First-principles data

compound & symmetry & experiment & method & remark & formation energy [eV/atom] \\
\hline
tetragonal ordered Rb$_{0.8}$K$_{0.2}$F & I4/m, tetragonal & - & rev-vdW-DF2 & doubtful: it includes the strain energy of another functional's geometry & -2.78 \\
tetragonal ordered Hf$_4$GaSi$_{0.5}$Ge$_{0.5}$ & P422, tetragonal & - & r2SCAN & - & -0.62 \\
monoclinic K$_2$CaZrS$_4$ & P2/m, monoclinic & - & HSE06 & - & -1.81 \\
YAg6Al2 & P4/mmm & - & r2SCAN & - & -0.17 \\
cubic PuTl$_3$ & Pm$\bar{3}$m, cubic & - & PBEsol & - & -0.19 \\
tetragonal ordered Mg$_{2.5}$Zn$_{0.5}$PdIn & P4/mbm, tetragonal & - & r2SCAN & - & -0.30 \\
tetragonal ordered NiGe$_{0.25}$Si$_{0.75}$ & P4mm, tetragonal & - & HSE06 & - & -0.40 \\
hexagonal ZrPtIn & P$\bar{6}$2m, hexagonal & - & r2SCAN & - & -0.92 \\
tetragonal Ti$_2$MoNbRu$_4$ & P4/mmm, tetragonal & - & HSE06 & - & -0.46 \\
monoclinic Mn$_3$P$_4$ & C2/m, monoclinic & - & r2SCAN & - & -0.44 \\
LiNbRuGe & F-43m & - & LDA & - & -0.47 \\
tetragonal RbCo$_2$P$_2$ & I4/mmm, tetragonal & - & SevenNet-0 (machine-learned potential) & - & -0.63 \\
orthorhombic Cu$_2$GeS$_3$ (copper germanium sulphide) & Imm2, orthorhombic & Cu2GeS3 (Cc): formation enthalpy = -213.7 kJ/mol (298 K, EMF) & r2SCAN & - & -0.41 \\
hexagonal KZnAs & P6$_3$/mmc, hexagonal & - & r2SCAN+rVV10 & - & -0.59 \\
triclinic C$_2$H$_7$CeO$_8$S & P$\bar{1}$, triclinic & - & r2SCAN+rVV10 & - & -1.45 \\
orthorhombic Ni$_6$GeB$_2$ & Immm, orthorhombic & - & r2SCAN & - & -0.24 \\